DFT results

| Compound | Symmetry | Theory | Result |
|---|---|---|---|
| TiMn5Co6 | Immm | r2SCAN meta-GGA | Ti 3d orbital occupancy per atom 3.0; occupied Ti 3d band center relative to the Fermi level -2.31 eV; Mn 3d orbital occupancy per atom 5.8; occupied Mn 3d band center relative to the Fermi level -2.09 eV; Co 3d orbital occupancy per atom 7.9; occupied Co 3d band center relative to the Fermi level -1.84 eV |
| monoclinic Ag5 Bi1 Se5 | C2/m | r2SCAN meta-GGA | Ag 4d orbital occupancy per atom 9.8; occupied Ag 4d band center relative to the Fermi level -3.90 eV; Bi 6s orbital occupancy per atom 1.9; occupied Bi 6s band center relative to the Fermi level -10.72 eV; Bi 6p orbital occupancy per atom 2.3; Se 4p orbital occupancy per atom 4.7 |